{"compound": "Al4CdAs4Te", "space_group": "I-4, No. 82", "method": "r²SCAN+rVV10", "net moment [μB per formula unit]": 0.00}
{"compound": "Li6Mn2ON2S", "space_group": "P-1", "method": "r2SCAN", "total magnetic moment [μB per formula unit]": 0.00}
{"compound": "AlIr3Ti4", "space_group": "Im-3m, No. 229", "method": "PBE", "total spin moment [μB/formula unit]": 0.00}
{"compound": "GaNi2Ba2", "space_group": "R-3m, No. 166", "method": "r²SCAN+rVV10", "magnetic moment per formula unit [μB]": 0.9}
{"compound": "HgNaI3", "space_group": "C2/c, No. 15", "method": "r²SCAN+rVV10", "net moment per formula unit [μB]": 0.00}
{"compound": "TaNaN2", "space_group": "P41212, No. 92", "method": "r2SCAN", "net moment [μB per formula unit]": 0.00}
{"compound": "BaLaMnO4", "space_group": "I4mm", "method": "MS-PBEl", "net magnetic moment per formula unit [μB]": 4.00}
{"compound": "Ag4K2S3", "space_group": "C2/m, No. 12", "method": "r2SCAN", "total magnetic moment [μB per formula unit]": 0.00}
{"compound": "Co2Ni3Cu2", "space_group": "R3m", "method": "PBE", "remark": "another spin order may be lower", "magnetic moment [μB per formula unit]": 5.13}
{"compound": "PuAgTlTe3", "space_group": "Cmcm, No. 63", "method": "r²SCAN+rVV10", "magnetic moment [μB per formula unit]": 0.00}
{"compound": "Gd2O2CN2", "space_group": "P-3m1, No. 164", "method": "r²SCAN+rVV10", "net moment per formula unit [μB]": 0.00}
{"compound": "LiPr2SbO6", "space_group": "P21/c", "method": "r2SCAN", "remark": "4f moments left out", "total magnetic moment [μB per formula unit]": 0.00}
{"compound": "Ir2Zr4N", "space_group": "Fd-3m, No. 227", "method": "r2SCAN", "magnetic moment [μB/formula unit]": 0.00}
{"compound": "AgNaSiF6", "space_group": "Pnma, No. 62", "method": "r2SCAN", "magnetic moment [μB per formula unit]": 0.00}
{"compound": "TaMnBaO5", "space_group": "P-1, No. 2", "method": "r²SCAN+U", "magnetic moment [μB per formula unit]": 0.00}
{"compound": "Co3FeN", "space_group": "R-3m, No. 166", "method": "N12", "remark": "another spin order may be lower", "magnetic moment [μB/formula unit]": 7.25}
{"compound": "GaFe2Mn", "space_group": "Immm, No. 71", "method": "r2SCAN", "net moment [μB/formula unit]": 8.46}
{"compound": "LiBe2BO3F2", "space_group": "P1, No. 1", "method": "PBE", "net magnetic moment [μB/formula unit]": 0.00}
{"compound": "2H-SnS2", "space_group": "P-3m1", "method": "r²SCAN+D4", "total spin moment per formula unit [μB]": 0.00}
{"compound": "Os4ThCsP4", "space_group": "P4/mmm, No. 123", "method": "PBE", "total spin moment [μB/formula unit]": 0.00}
{"compound": "Ta7Mn3O20", "space_group": "Cmmm, No. 65", "method": "r2SCAN", "remark": "the magnetic order is undecided", "magnetic moment per formula unit [μB]": 14.00}
{"compound": "EuBa", "space_group": "P4/nmm, No. 129", "method": "r2SCAN", "magnetic moment per formula unit [μB]": 0.00}
{"compound": "MnCu3Al4", "space_group": "P4/mmm", "method": "HISS", "remark": "other calculations of this phase find no net moment", "total magnetic moment [μB/formula unit]": 3.12}
{"compound": "Ni2CsAs2", "space_group": "C2/m, No. 12", "method": "r²SCAN+rVV10", "net magnetic moment per formula unit [μB]": 0.00}
{"compound": "KY3Zn4Te2", "space_group": "R-3m", "method": "r2SCAN", "magnetic moment per formula unit [μB]": 0.00}
{"compound": "CrCsSe2", "space_group": "R-3m, No. 166", "method": "r2SCAN", "remark": "other calculations of this phase find no net moment", "total magnetic moment per formula unit [μB]": 3.0}
{"compound": "ThLa22SrOTe47", "space_group": "P1, No. 1", "method": "r2SCAN", "total spin moment [μB/formula unit]": 0.00}
{"compound": "BeCd3Te4", "space_group": "I-42m, No. 121", "method": "r2SCAN", "net magnetic moment [μB per formula unit]": 0.00}
{"compound": "SmOF", "space_group": "Pnma, No. 62", "method": "r2SCAN", "remark": "another spin order may be lower", "net moment [μB per formula unit]": 5.00}
{"compound": "Co3IrSi2", "space_group": "Pmc21, No. 26", "method": "PBEsol", "remark": "other calculations of this phase find no net moment", "net magnetic moment [μB per formula unit]": 0.98}
{"compound": "CaO2", "space_group": "Pnnm, No. 58", "method": "r2SCAN", "magnetic moment [μB per formula unit]": 0.00}
{"compound": "PtCo3N", "space_group": "P-4m2, No. 115", "method": "PBEsol", "remark": "not the ground state", "total magnetic moment [μB/formula unit]": 0.00}